| crystal | symmetry | method | result |
|---|---|---|---|
| Cs2InSn2Br7 (cesium indium tin bromide) | I4/mmm | r2SCAN+rVV10 | mean Bader atomic volume of cesium 41.8 Å3; mean Bader atomic volume of indium 38.9 Å3; mean Bader atomic volume of tin 21.7 Å3; mean Bader atomic volume of bromine 41.7 Å3 |
| LaIrSb | Pnma | r²SCAN | mean Bader atomic volume of lanthanum 21.3 Å3; mean Bader atomic volume of iridium 25.6 Å3; mean Bader atomic volume of antimony 23.2 Å3 |
| Sr2MgAu4Si3 (strontium magnesium gold silicide) | P-4m2 | r²SCAN | mean Bader atomic volume of strontium 18.2 Å3; mean Bader atomic volume of magnesium 6.4 Å3; mean Bader atomic volume of gold 27.4 Å3; mean Bader atomic volume of silicon 17.7 Å3 |
| WPd4 intermetallic | R-3m | r²SCAN | mean Bader atomic volume of tungsten 14.3 Å3; mean Bader atomic volume of palladium 15.2 Å3 |